{"formula": "Co3Ge3NiSiTi2", "sg": "P1", "case": "+2% uniaxial strain along [100]", "xc": "HSE06", "theoretical band gap [eV]": 0.00}
{"formula": "CaMgN3Pu", "sg": "P21/m", "xc": "HSE06", "theoretical band gap [eV]": 0.60}
{"formula": "Ca3NaO6Ru", "sg": "R-3c", "xc": "HSE06", "theoretical band gap [eV]": 2.83}
{"formula": "LiS6Tl3U2", "sg": "C2/m", "xc": "r2SCAN+rVV10", "theoretical band gap [eV]": 0.00}
{"formula": "MgLa2Y", "sg": "I-4m2", "xc": "vdW-DF-cx", "theoretical band gap [eV]": 0.00}
{"formula": "Fe2MnO24P6Ti3", "sg": "P1", "xc": "r2SCAN+U", "theoretical band gap [eV]": 1.16}
{"formula": "HI", "sg": "C2/c", "xc": "HSE06", "theoretical band gap [eV]": 4.23}
{"formula": "AgAu9In2", "sg": "P4/mmm", "xc": "r2SCAN", "theoretical band gap [eV]": 0.00}
{"formula": "PdSe2Br6", "sg": "P-1", "case": "at 4 GPa", "xc": "HSE06+D3", "theoretical band gap [eV]": 1.95}
{"formula": "CsTe4TlY2", "sg": "P-6m2", "case": "+1.2% biaxial strain in the (0001) plane", "xc": "AM05", "theoretical band gap [eV]": 1.12}
{"formula": "Mg5Se4Te", "sg": "I-4m2", "xc": "HSEsol", "theoretical band gap [eV]": 2.72}
{"formula": "IrW", "sg": "Cmmm", "case": "+3% shear strain between [001] and [100]", "xc": "HSE06", "theoretical band gap [eV]": 0.00}
{"formula": "Ga4In2SeTe5", "sg": "Cm", "case": "+1.5% biaxial strain in the (010) plane", "xc": "r2SCAN+D3(BJ)", "theoretical band gap [eV]": 1.20}
{"formula": "AuCuIn2Ni2", "sg": "P-6m2", "xc": "r2SCAN+rVV10", "theoretical band gap [eV]": 0.00}
{"formula": "In2Li2SSe3", "sg": "C2", "xc": "HSE06", "theoretical band gap [eV]": 2.71}
{"formula": "CuPbTm", "sg": "P63mc", "xc": "HSE06", "remark": "4f levels left out", "theoretical band gap [eV]": 0.00}